Formula	Symmetry	Functional	Remark	Result
a-Ni48Zr27P25	-	r2SCAN meta-GGA	a learned potential made the glass	electronic DOS g(EF) 0.54 per eV per atom; noninteracting Sommerfeld coefficient 1.6 ×10⁻⁴ k_B/K per atom
melt-quenched amorphous W50Si20N30	-	r2SCAN meta-GGA	a learned potential made the glass	electronic DOS g(EF) 0.37 per eV per atom; noninteracting Sommerfeld coefficient 1.06 ×10⁻⁴ k_B/K per atom
melt-quenched amorphous Ta50B22N28	-	r2SCAN meta-GGA	a learned potential made the glass	electronic DOS g(EF) 0.31 per eV per atom; noninteracting Sommerfeld coefficient 0.88 ×10⁻⁴ k_B/K per atom
CsCl-type MgTm	-	r2SCAN meta-GGA	-	electronic DOS g(EF) 1.10 per eV per atom; γ_band 5.16 mJ/(mol K²); density ρ 6.10 g cm⁻³
amorphous W50B26Ta24	-	r2SCAN meta-GGA	a learned potential made the glass	electronic DOS g(EF) 0.48 per eV per atom; noninteracting Sommerfeld coefficient 1.3 ×10⁻⁴ k_B/K per atom
amorphous Mo47N33Ti20	-	r2SCAN meta-GGA	a learned potential made the glass	electronic DOS g(EF) 0.52 per eV per atom; noninteracting Sommerfeld coefficient 1.4 ×10⁻⁴ k_B/K per atom
amorphous Nb78Ge22	-	r2SCAN meta-GGA	a learned potential made the glass	electronic DOS g(EF) 0.72 per eV per atom; noninteracting Sommerfeld coefficient 2.0 ×10⁻⁴ k_B/K per atom
hexagonal Dy6FeSb2	P-62m	r²SCAN+rVV10	-	electronic DOS g(EF) 0.76 per eV per atom; γ_band 16.20 mJ/(mol K²); density ρ 8.87 g cm⁻³; total magnetic moment without the 4f contribution 0.31 μB per formula unit; spin-orbit-corrected formation energy per atom -0.652 eV/atom
monoclinic CeN6Sm5	C2/m	r2SCAN meta-GGA	-	electronic DOS g(EF) 0.24 per eV per atom; γ_band 6.8 mJ/(mol K²); density ρ 8.43 g cm⁻³
orthorhombic NdSe3Yb	Cmcm	r²SCAN+rVV10	-	electronic DOS g(EF) 0.31 per eV per atom; γ_band 3.65 mJ/(mol K²); density ρ 7.05 g cm⁻³; total magnetic moment without the Nd 4f contribution 0.00 μB per formula unit
a-W51Zr13B36	-	r2SCAN meta-GGA	a learned potential made the glass	electronic DOS g(EF) 0.43 per eV per atom; noninteracting Sommerfeld coefficient 1.2 ×10⁻⁴ k_B/K per atom
melt-quenched amorphous Ta77N23	-	r2SCAN meta-GGA	a learned potential made the glass; some cells are partly ordered	electronic DOS g(EF) 0.54 per eV per atom; noninteracting Sommerfeld coefficient 1.6 ×10⁻⁴ k_B/K per atom
tetragonal Ce4O9Th	I-4	r²SCAN+U	-	electronic DOS g(EF) 1.33 per eV per atom; γ_band 43.7 mJ/(mol K²); density ρ 7.29 g cm⁻³; electronic density of states N(EF) with SO coupling 1.33 per eV per atom
a-Ni68Ta5Si27	-	r2SCAN meta-GGA	a learned potential made the glass	electronic DOS g(EF) 0.56 per eV per atom; noninteracting Sommerfeld coefficient 1.6 ×10⁻⁴ k_B/K per atom
tetragonal BiO2Sm2	I4/mmm	r2SCAN meta-GGA	4f levels left out	electronic DOS g(EF) 0.13 per eV per atom; γ_band 1.55 mJ/(mol K²); density ρ 8.37 g cm⁻³; electronic density of states N(EF) with SO coupling 0.11 per eV per atom
monoclinic Cu2Mo3O12Yb	P21/m	r²SCAN+U	-	electronic DOS g(EF) 0.36 per eV per atom; γ_band 15.3 mJ/(mol K²); density ρ 5.34 g cm⁻³; spin-orbit-corrected formation energy per atom -1.971 eV/atom; electronic density of states N(EF) with SO coupling 0.43 per eV per atom
a-W50Mo31Si19	-	r2SCAN meta-GGA	a learned potential made the glass	electronic DOS g(EF) 0.62 per eV per atom; noninteracting Sommerfeld coefficient 1.8 ×10⁻⁴ k_B/K per atom
C14 Laves phase Re2Sm	-	r2SCAN meta-GGA	4f levels left out	electronic DOS g(EF) 0.78 per eV per atom; γ_band 5.49 mJ/(mol K²); density ρ 15.19 g cm⁻³; electronic density of states N(EF) with SO coupling 0.81 per eV per atom
tetragonal GaMn2Zn	I4/mmm	r2SCAN meta-GGA	-	electronic DOS g(EF) 0.46 per eV per atom; γ_band 4.28 mJ/(mol K²); density ρ 7.24 g cm⁻³
orthorhombic Cr6Ge6Ho	Amm2	r2SCAN meta-GGA	-	electronic DOS g(EF) 0.32 per eV per atom; γ_band 9.8 mJ/(mol K²); density ρ 7.43 g cm⁻³; total magnetic moment without the 4f contribution 0.00 μB per formula unit
amorphous W76P24	-	r2SCAN meta-GGA	a learned potential made the glass	electronic DOS g(EF) 0.54 per eV per atom; noninteracting Sommerfeld coefficient 1.6 ×10⁻⁴ k_B/K per atom